First-principles data

## Rb2ZnSeSO6 (R-3m)
DFT (PBEsol) results
unit cell volume (hexagonal axes): 1003 Å³
number of formula units Z: 6
volume per atom: 15.20 Å³

## CuAu-ordered Ga2AsSb (P-4m2)
PBE+D3(BJ) results
volume of the unit cell (4 atoms): 104.9 Å³
volume per atom: 26.24 Å³

## Lu2HfC2 (Immm, orthorhombic)
rev-vdW-DF2 results
volume of the unit cell (10 atoms): 163.8 Å³

## BaPbGe2O6 (P4/mmm, tetragonal)
MACE-MPA-0 (machine-learned potential) results
unit-cell volume: 123.1 Å³
number of atoms in the cell: 10
volume per atom: 12.31 Å³

## CaFe4(AsO4)2(SO4)4 (P-1, triclinic)
r²SCAN+rVV10 results
unit cell volume (Z = 1): 444.9 Å³

## Mg3CdO4 (Cmmm)
r²SCAN+rVV10 results
volume of the unit cell: 164.3 Å³
number of formula units Z: 2

## B2 ScCu (Pm-3m)
PET-MAD-S 1.6 (machine-learned potential) results
volume of the conventional unit cell (Z = 1): 34.11 Å³

## AuBr (Fm-3m, cubic)
DFT (PBE) results
unit-cell volume: 193.0 Å³
number of atoms in the cell: 8

## PbGe7 (Pmm2, orthorhombic)
DFT-LDA results
volume of the unit cell (16 atoms): 376.9 Å³
volume per atom: 23.56 Å³

## Ba2BiNbO6 (Amm2, orthorhombic)
DFT (r2SCAN) results
conventional cell volume: 338.3 Å³
number of formula units Z: 2

## Sn4As3 (R-3m)
DFT-LDA results
unit-cell volume (hexagonal axes): 504.8 Å³
number of formula units Z: 3
volume per atom: 24.04 Å³

## CaZn3O4 (Amm2, orthorhombic)
MACE-MPA-0+D3(BJ) (machine-learned potential) results
conventional cell volume (Z = 2): 214.4 Å³
volume per atom: 13.40 Å³

## ordered Si0.5Ge2.5Sb4 (Pm, monoclinic)
DFT (PBEsol) results
cell volume V: 414.9 Å³
number of atoms in the cell: 14

## Tl4OCl2 (P4/mmm, tetragonal)
r²SCAN+rVV10 results
conventional cell volume: 208.5 Å³
number of formula units Z: 1

## Sc2AlF9 (P-3m1, trigonal)
DFT (r2SCAN) results
conventional cell volume (Z = 1): 175.8 Å³

## Ti2Ge (P6_3/mmc, hexagonal)
DFT (r2SCAN) results
unit cell volume: 93.72 Å³
number of formula units Z: 2

## Ca2NiPdO6 (R3, rhombohedral)
hybrid DFT (HSE06) results
unit cell volume (hexagonal axes, 30 atoms): 354.0 Å³

## Ca2PtRhSi2 (P2_1/m, monoclinic)
DFT (PBEsol) results
unit cell volume (12 atoms): 231.8 Å³

## ordered TiMnCoSn0.25Ge0.75 (P-43m, cubic)
hybrid DFT (HSE06) results
unit cell volume (16 atoms): 196.6 Å³
volume per atom: 12.29 Å³

## In4GaSb3N2 (Imm2, orthorhombic)
DFT (PBE) results
cell volume V (Z = 2): 511.3 Å³

## Hg2Cd3SSe4 (R3m, rhombohedral)
hybrid DFT (HSE06) results
volume of the unit cell (hexagonal axes): 854.9 Å³
number of formula units Z: 3

## KCu6AlAs2 (R-3m, rhombohedral)
DFT (r2SCAN) results
unit cell volume (hexagonal axes, 30 atoms): 484.8 Å³

## Ti2WZn (Fm-3m, cubic)
vdW-DF2 results
conventional cell volume (Z = 4): 267.1 Å³

## FrReO4 (I41/a)
DFT (r2SCAN) results
unit cell volume (24 atoms): 543.1 Å³
volume per atom: 22.63 Å³

## Ag2PdO2 (Immm)
revTPSS results
unit-cell volume: 133.2 Å³
number of formula units Z: 2

## B1 YAs
PET-OMAD-S (machine-learned potential) results
volume of the unit cell: 190.0 Å³
number of atoms in the cell: 8

## Ni4CoO8 (C2/m, monoclinic)
r²SCAN+U results
volume of the unit cell (26 atoms): 267.5 Å³
volume per atom: 10.29 Å³

## Cu2FeSnS4 (Fmm2, orthorhombic)
PET-OMat-S (machine-learned potential) results
unit cell volume (32 atoms): 638.7 Å³
volume per atom: 19.96 Å³

## TiCo (P4/mmm, tetragonal)
PET-OMat-S (machine-learned potential) results
unit cell volume (Z = 1): 26.52 Å³
volume per atom: 13.26 Å³

## LaLuCr2O6 (Pmc2_1, orthorhombic)
PBE+U results
conventional cell volume: 233.0 Å³
number of atoms in the cell: 20
volume per atom: 11.65 Å³

## ZrTi2NbN4 (Cmmm, orthorhombic)
DFT (PBEsol) results
volume of the unit cell: 164.5 Å³
number of formula units Z: 2

## Sc6AlB2Sb (P4/mmm, tetragonal)
PET-OMAD-S (machine-learned potential) results
volume of the conventional unit cell: 193.2 Å³
number of atoms in the cell: 10